First-principles data

## CuHg2InTe4 (space group Cm), +2.4% biaxial strain in the (010) plane
DFT (r2SCAN) results
volume per atom: 33.7 Å^3/atom

## Co3InN (space group Pm-3m)
DFT (r2SCAN) results
N(E) within ~0.4 eV of EF: 0.413 states/eV per atom
spin polarization near the Fermi level: -53.43 %
max. atomic spin moment ms: 1.122 μ_B

## Li2V(CO3)2 (space group P21/c)
r²SCAN+U shifted to the HSE06 gap results
static refractive index n(0): 1.67
ε_inf: 2.80
RI at 589 nm: 1.70
optical anisotropy Δn in the long-wavelength limit: 0.154
Δn(589 nm): 0.165
Abbe coefficient: 36

## Ca2ZrTaN4 (space group P2/m)
DFT (r2SCAN) results
elastic constant C44: 137 GPa
elastic constant C55: 133 GPa
elastic constant C66: 159 GPa
elastic constant C15: -10.3 GPa
elastic constant C25: 12.7 GPa
elastic constant C35: -1.5 GPa

## In2Al5As6Sb (space group R3m)
evGW0@r²SCAN results
remark: doubtful
computed band gap: 0.66 eV

## LiMgGa4 (space group P-6m2)
DFT (r2SCAN) results
Ga 4s contribution to N(EF) in states per eV per Ga atom: 0.020
Ga 4p contribution to N(EF) in states per eV per Ga atom: 0.34

## Ta5NbTe12 (space group C2/m)
r²SCAN+rVV10 results
dNN(Ta–Te): 2.79 angstrom
dNN(Nb–Te): 2.80 angstrom

## K2TlRuCl6 (space group P-1)
r²SCAN+rVV10 shifted to the HSE06 gap results
static refractive index n(0): 1.92
ε_inf: 3.69
RI at 589 nm: 2.04
optical anisotropy Δn in the long-wavelength limit: 0.064
Δn(589 nm): 0.088
photon energy at which the direct absorption coefficient reaches 1 μm⁻¹: 2.13 eV